HgGa4As4S (space group I-4) / r2SCAN / cell volume (Z = 2): 467.0 Å³ / volume per atom: 23.35 Å³
Mg2Cd4Se5S (space group P1) / PET-OMat-S (machine-learned potential) / cell volume (Z = 1): 338.4 Å³
cobalt palladium silicide (Co3PdSi8) (space group Pmmm) / PBEsol / cell volume (12 atoms): 158.3 Å³ / volume per atom: 13.19 Å³
lutetium silver antimonide (LuAgSb2) (space group P4/nmm) / r2SCAN / cell volume (8 atoms): 190.8 Å³
strontium indium niobium oxide (Sr2InNbO6) (space group Fm-3m) / r2SCAN+D3(BJ)-ATM / cell volume (40 atoms): 543.0 Å³
MoSTe (space group Cm) / HSE06+D3(BJ) / cell volume (Z = 6): 361.0 Å³
fcc Sc / PBE / cell volume: 98.89 Å³ / number of atoms in the cell: 4
InAlSSe (space group P3m1) / PET-OMat-S+D3(BJ) (machine-learned potential) / cell volume: 199.8 Å³ / number of formula units Z: 2
Au-In compound AuIn (space group P63/mmc) / LDA / cell volume (4 atoms): 85.02 Å³
LaTi2Al20 (space group Fd-3m) / r2SCAN+D3 / cell volume (Z = 8): 3091 Å³ / volume per atom: 16.80 Å³
Ba2Sr2SSe3 (space group Pmmm) / r2SCAN+D3(BJ)-ATM / cell volume: 261.0 Å³ / number of formula units Z: 1
barium zinc tin oxide (Ba8ZnSn7O16) (space group Cm) / r2SCANh / cell volume (64 atoms): 1276 Å³
yttrium lutetium tantalum oxide (YLuTa2O8) (space group C2) / MS0 / cell volume (Z = 2): 290.7 Å³
Na3BiO3 (space group I-43m) / r2SCAN / cell volume (56 atoms): 886.5 Å³
B2 RuAl / r2SCAN / cell volume (Z = 1): 26.52 Å³
aluminum selenide (Al3Se4) (space group R-3m) / r2SCAN+rVV10 / cell volume (hexagonal axes, Z = 3): 443.3 Å³ / volume per atom: 21.11 Å³
SnZnSeTe (space group Pm) / PBEsol / cell volume (Z = 1): 112.3 Å³
Na2CdSnS4 (space group C2) / RPBE / cell volume: 464.6 Å³ / number of atoms in the cell: 16
cadmium titanium bromide (CdTiBr6) (space group R-3) / HSE06 / cell volume (hexagonal axes): 690.9 Å³ / number of formula units Z: 3 / volume per atom: 28.79 Å³
Ba2Y2TeSe3H2 (space group Fmmm) / PET-OMAD-S (machine-learned potential) / cell volume: 1074 Å³ / number of atoms in the cell: 40
RaBeSiS4 (space group I-4) / r2SCAN / cell volume: 328.0 Å³ / number of atoms in the cell: 14
Sn2Ge2SeSTe2 (space group Pm) / r2SCAN / cell volume: 220.9 Å³ / number of formula units Z: 1
TiCo2Be (space group Fm-3m) / MACE-MPA-0 (machine-learned potential) / cell volume: 174.8 Å³ / number of formula units Z: 4 / volume per atom: 10.92 Å³
strontium magnesium zinc nitride (Sr4MgZnN4) (space group Cmmm) / PBEsol / cell volume: 383.2 Å³ / number of formula units Z: 2
Sc-Pd-Zn compound ScPd2Zn (space group P4/mmm) / HSE06 / cell volume: 63.66 Å³ / number of atoms in the cell: 4
indium gallium nitride (InGaN2) (space group P3m1) / LDA / cell volume: 52.85 Å³ / number of formula units Z: 1
GaAlN2 (space group R3m) / AM05 / cell volume (hexagonal axes): 131.5 Å³ / number of atoms in the cell: 12
CuZn2AlTe4 (space group I-42m) / r2SCANh / cell volume (Z = 2): 447.0 Å³
platinum palladium silicide (PtPdSi) (space group F-43m) / rev-vdW-DF2 / cell volume: 187.2 Å³ / number of formula units Z: 4 / volume per atom: 15.60 Å³
Ba3In2O5Cl2 (space group I4/mmm) / r2SCAN / cell volume: 454.8 Å³ / number of atoms in the cell: 24
gallium indium arsenide (Ga2InAs3) (space group P3m1) / GFN1-xTB (tight binding) / cell volume (Z = 1): 147.3 Å³ / volume per atom: 24.55 Å³
W-Pb compound W3Pb (space group C2/m) / r2SCAN / cell volume: 1876 Å³ / number of atoms in the cell: 96